Calculated properties

K2PtTe2 (Immm)
functional: r2SCAN+rVV10
formation energy: -0.91 eV/atom

MgZnSnO4 (Imma)
functional: DFT-r2SCAN
energy offset between the first and second valence bands: 0.01 eV

Ge5Si11 (P1), Sn on Ge's site, site 1a at 0.49 0.43 0.69, in the growth that favours it most
functional: r2SCAN with HSE06 band edges
E$_{form}$ (E$_{F}$ at midgap): 0.44 eV

NbO$_{2}$ (niobium(IV) oxide) (P2$_{1}$/c), neutral O monovacancy, site 4e at 0.12 0.73 0.4, O-rich
functional: DFT-r2SCAN
change in net magnetisation: 0.0 Bohr magnetons

Pb6In10S21 (C2/m)
functional: DFT-HSE06
theoretical direct band gap: 1.81 eV
theoretical SOC-corrected band gap: 1.61 eV
theoretical SOC-corrected minimum direct gap: 1.69 eV

Sn$_{4}$(C$_{2}$O$_{4}$)(PO$_{4}$)$_{2}$ (P2$_{1}$/c)
functional: DFT-r2SCAN
density: 4.04 g/cm^3
formation energy ΔE$_{cp}$ relative to the most competing phases: 112 meV/atom
cohesive energy: 5.19 eV/atom

Ba$_{2}$PtGa (P2$_{1}$/m)
functional: DFT-r2SCAN
density of states at the Fermi level with spin-orbit coupling: 0.85 per eV per atom

La$_{2}$PtN$_{2}$ (I4/mmm)
functional: DFT-r2SCAN
mean atomic volume: 17.9 Å³ per atom

Nb$_{5}$In (Cmmm)
functional: DFT-r2SCAN
reflectance at 450 nm: 52 %
reflectance at 550 nm: 59 %
reflectance at 633 nm: 64 %
reflectance at 650 nm: 64 %

Sc$_{4}$CoRu$_{3}$ (I4/mmm)
functional: DFT-r2SCAN
remark: metallic, and in good metals electrons carry most of the heat
B/G: 2.23
longitudinal speed of sound: 5.49 km s⁻¹
shear wave velocity: 2.91 km s⁻¹
mean sound velocity v$_{m}$: 3.25 km s⁻¹
Debye temperature: 383 K
minimum lattice thermal conductivity: 0.98 W/(m·K)

ordered Hf$_{2}$In$_{0.5}$Ga$_{0.5}$O (P-6m2)
functional: DFT-r2SCAN
density: 12.13 g/cm^3
mean nearest-neighbour distance: 2.477 angstrom
unit-cell parameter a: 3.095 angstrom
c lattice constant: 15.36 angstrom
average distance from the O site to its 6 nearest neighbors: 2.319 angstrom

La$_{6}$CuAs$_{2}$ (P-62m)
functional: r2SCAN+rVV10
ρλ along the worst axis: 30.1 ×10⁻¹⁶ Ω m²
transport spin polarization: -4 %

K2NiO2 (I4/mmm)
functional: r2SCAN+U
thermal-conductivity-weighted median phonon mean free path Λ$_{50}$ at room temperature (Boltzmann transport, r2SCAN with Hubbard U): 12.4 nm
four-phonon contribution to the total scattering rate of heat-carrying phonons at room temperature (BTE, r2SCAN+U): 19.1 %

YSc$_{2}$Zn$_{6}$ (P6/mmm)
functional: DFT-r2SCAN
reflectance at 450 nm: 38 %
reflectance at 550 nm: 50 %
reflectance at 633 nm: 59 %
reflectance at 650 nm: 60 %

TiMo$_{3}$Si$_{2}$C$_{6}$ (P3m1), -1.5% uniaxial strain along [0001]
functional: r2SCAN-L
density of electronic states g(E) within roughly 0.4 eV on either side of the Fermi level: 0.450 states/eV per atom
strain energy: 2.649 meV/atom
uniaxial stress (+ tensile, − compressive): -4.630 GPa

HgPtO2 (R-3m)
functional: DFT-r2SCAN
formation energy: -0.41 eV/atom